First-principles data

| Compound | Symmetry | Method | Result |
|---|---|---|---|
| trigonal AgUI6 | P-31m | r²SCAN+rVV10 | max. atomic-sphere spin moment ms 1.45 μ_B |
| Mn4SiO4(TeO3)Cl2 | P21/m | r²SCAN+U+rVV10 | max. atomic-sphere spin moment ms 4.24 μ_B; ΔE (lowest non-altermagnetic order minus lowest altermagnetic order) -2.4 meV per magnetic atom |